Simulation summary

crystal & space group & system & functional & remark & result \\
\hline
BaTi2F10 & C2/c & H_i center & r2SCAN with HSE06 band edges & - & unpaired electron count at charge +1 0.00; unpaired electron count at charge 0 1 \\
orthorhombic perovskite yttrium orthoscandate & - & N_O center, Wyckoff position 8d at (0.19, 0.57, 0.69) & r2SCAN with HSE06 band edges & further charges may be stable & unpaired electron count at charge +3 0.00; unpaired electron count at charge +2 1; unpaired electron count at charge +1 0.00; unpaired electron count at charge 0 1; unpaired electron count at charge -1 0.00 \\
CaTa2O(P4O13)(P2O7) & C2/m & V_O center, Wyckoff position 4i (0.28, 0, 0.46) & r2SCAN with HSE06 band edges & further charges may be stable & unpaired electron count at charge +2 0.00; unpaired electron count at charge +1 1 \\
Ca4GeN4 & P2_1/c & Ge_Ca center, on the 4e position, fractional coordinates 0.42, 0.24, 0.46 & r2SCAN with HSE06 band edges & - & unpaired electron count at charge +2 0.00; unpaired electron count at charge +1 1; unpaired electron count at charge 0 0.00 \\
Li2SrGeS4 & I-42m & V_S center & r2SCAN with HSE06 band edges & further charges may be stable & unpaired electron count at charge +2 0.00; unpaired electron count at charge +1 1; unpaired electron count at charge 0 0.00 \\
Ca2Pt3O8 & R-3m & Ca_Pt center & r2SCAN with HSE06 band edges & further charges may be stable & unpaired electron count at charge -1 1; unpaired electron count at charge -2 0.00 \\
WMoTe2Se2 & P-6m2 & N_Te center & r2SCAN+rVV10 with HSE06 band edges & - & unpaired electron count at charge 0 1; unpaired electron count at charge -1 0.00 \\
BeGeP2 & I-42d & V_Be center & r2SCAN with HSE06 band edges & further charges may be stable & unpaired electron count at charge +2 0.00; unpaired electron count at charge +1 1; unpaired electron count at charge -1 1; unpaired electron count at charge -2 0.00 \\
HfZr3O8 & I-42m & Zr_i center & r2SCAN with HSE06 band edges & further charges may be stable & unpaired electron count at charge +4 0.00; unpaired electron count at charge +2 0.00; unpaired electron count at charge +1 1; unpaired electron count at charge 0 0.00 \\
gurimite (barium orthovanadate) & - & N_O center, 6c lattice site at (0, 0, 0.33) in reduced coordinates & r2SCAN with HSE06 band edges & further charges may be stable & unpaired electron count at charge +3 0.00; unpaired electron count at charge +2 1; unpaired electron count at charge +1 0.00; unpaired electron count at charge 0 1; unpaired electron count at charge -1 0.00 \\
Al6C3N2 & R-3m & Co_Al center, 6c lattice site at (0, 0, 0.31) in reduced coordinates & r2SCAN with HSE06 band edges & further charges may be stable & unpaired electron count at charge -2 2 \\
YSi3N5 & P2_12_12_1 & N_i center & r2SCAN with HSE06 band edges & - & unpaired electron count at charge +1 0.00; unpaired electron count at charge 0 1; unpaired electron count at charge -1 0.00; unpaired electron count at charge -3 0.00 \\
magnesium metagermanate ilmenite & - & Mg_Ge center & r2SCAN with HSE06 band edges & further charges may be stable & unpaired electron count at charge -1 1; unpaired electron count at charge -2 0.00 \\
Cd2SeS & P3m1 & Se_Cd center, Wyckoff site 1b, x = 1/3, y = 2/3, z = 0.48 & r2SCAN+rVV10 with HSE06 band edges & further charges may be stable & unpaired electron count at charge +2 0.00; unpaired electron count at charge +1 1; unpaired electron count at charge 0 0.00; unpaired electron count at charge -2 0.00 \\
SrMgNiH4 & P2_13 & V_H center, Wyckoff position 4a (0.93, 0.93, 0.93) & r2SCAN with HSE06 band edges & further charges may be stable & unpaired electron count at charge +1 0.00; unpaired electron count at charge 0 1; unpaired electron count at charge -1 0.00 \\
Ca4(CN2)N2 & Pnma & Li_i center & r2SCAN with HSE06 band edges & - & unpaired electron count at charge +1 0.00; unpaired electron count at charge 0 1 \\
gallium monosulfide (GaS) & P-6m2 & V_S center, on the 2g position, fractional coordinates 0, 0, 0.35 & r2SCAN+rVV10 with HSE06 band edges & - & unpaired electron count at charge 0 0.00; unpaired electron count at charge -1 1; unpaired electron count at charge -2 0.00 \\
wurtzite beryllium selenide & P6_3mc & Se_i center & r2SCAN with HSE06 band edges & further charges may be stable & unpaired electron count at charge +2 0.00; unpaired electron count at charge +1 1; unpaired electron count at charge 0 0.00; unpaired electron count at charge -2 0.00 \\
C32H28F6N8O4Zn & P-1 & V_H center, Wyckoff position 2i (0.15, 0.69, 0.35) & r2SCAN+rVV10 with HSE06 band edges & further charges may be stable & unpaired electron count at charge 0 1; unpaired electron count at charge -1 0.00 \\
zinc monoarsenide (ZnAs) & Pbca & V_As center & r2SCAN with HSE06 band edges & - & unpaired electron count at charge +1 0.00; unpaired electron count at charge -1 0.00; unpaired electron count at charge -2 1; unpaired electron count at charge -3 0.00 \\
Bi3B5O12 & Pnma & Cl_O center, 4c lattice site at (0.34, 0.25, 0.15) in reduced coordinates & r2SCAN+rVV10 with HSE06 band edges & - & unpaired electron count at charge +1 0.00; unpaired electron count at charge 0 1; unpaired electron count at charge -1 0.00 \\
ZnSc2O4 & Fd-3m & Li on Zn's site & r2SCAN with HSE06 band edges & - & unpaired electron count at charge +1 0.00; unpaired electron count at charge 0 1; unpaired electron count at charge -1 0.00 \\
sodium orthoplumbate (Na4PbO4) & P-1 & Al_Pb center & r2SCAN with HSE06 band edges & - & unpaired electron count at charge +1 2; unpaired electron count at charge 0 1; unpaired electron count at charge -1 0.00 \\
Mg2Cd2TeSe3 & C2 & V_Mg center & r2SCAN+rVV10 with HSE06 band edges & further charges may be stable & unpaired electron count at charge +2 0.00; unpaired electron count at charge -1 1; unpaired electron count at charge -2 0.00 \\